Simulation summary

We ran r²SCAN on ScMoFe4 [F-43m, #216] and found that its Vzz(Sc) is 0.00 ×10²¹ V/m², its Vzz(Mo) is 0.00 ×10²¹ V/m², its Vzz(Fe) is -6.09 ×10²¹ V/m² and its asymmetry parameter of the electric field gradient at Fe is 0.00. We ran r²SCAN on Ba2ZnGa3 [Cm, #8] and found that its rigidity modulus is 20.9 GPa, its Young's modulus is 52.0 GPa, its Poisson's ratio (μ) is 0.24, its ρ_calc is 5.89 g/cm3, its bulk modulus (K) is 30.9 GPa and its AU is 2.5. We ran r2SCAN+rVV10 on ScPSe2S2 [P-1, #2] (T = 300 K) and found that its median group velocity vg of the heat carriers in the most thermally resistive direction is 1.2 km s⁻¹ and its median lifetime of the phonons responsible for heat conduction along the hardest heat-flow direction is 21 ps. We ran r2SCAN+U+rVV10 on K2Mn3Cl8 [C2/m, #12] and found that its maximum phonon frequency is 287 cm-1, its maximum longitudinal phonon frequency at the Gamma point is 287 cm-1, its centroid of the phonon DOS is 150 cm-1, its ΘD from the first moment of the phonon DOS is 288 K, its largest phonon band gap is 0 cm-1 and its zero-point energy is 27.9 meV/atom.